Simulation summary

WS$_2$ monolayer on a TaN(100) electrode
functional: r2SCAN+rVV10
vertical separation d$_z$ at the interface: 2.71 angstrom
contact work function: 3.13 eV
vacuum-level shift ΔE$_{vac}$ upon sheet adsorption: 1.08 eV

RuAl(110)/LaScO$_3$(001) (orthorhombic perovskite structure) stack
functional: r2SCAN+rVV10
film–substrate separation: 2.19 angstrom

Sn(100)/SrHfO$_3$(001) (orthorhombic perovskite structure) stack
functional: r2SCAN+rVV10
film–substrate separation: 2.09 angstrom

Zr(0001)/Li$_2$O(110) (antifluorite structure) stack
functional: r2SCAN+rVV10
film–substrate separation: 2.29 angstrom

Au(001)/Al$_2$O$_3$(11$\bar{2}$0) (corundum structure) stack
functional: r2SCAN+rVV10
film–substrate separation: 2.10 angstrom

Pb(111)/BN(0001) (layered boron nitride structure) stack
functional: r2SCAN+rVV10
film–substrate separation: 3.71 angstrom

NiAl(110)/AlN(11$\bar{2}$0) (wurtzite structure) stack
functional: r2SCAN+rVV10
film–substrate separation: 2.04 angstrom

Na(110) on HfO2(111) (baddeleyite structure)
functional: r2SCAN+rVV10
film–substrate separation: 1.91 angstrom

In(101)/BaO-terminated BaSnO$_3$(001) (cubic perovskite structure) stack
functional: r2SCAN+rVV10
film–substrate separation: 2.77 angstrom

Cu(111)/KBr(110) (rock salt structure) stack
functional: r2SCAN+rVV10
film–substrate separation: 2.76 angstrom

CuPd(110)/TaN(110) (rock salt structure) stack
functional: r2SCAN+rVV10
film–substrate separation: 2.01 angstrom

Sn(100)/Zr-terminated CaZrO$_3$(010) (orthorhombic perovskite structure) stack
functional: r2SCAN+rVV10
film–substrate separation: 2.34 angstrom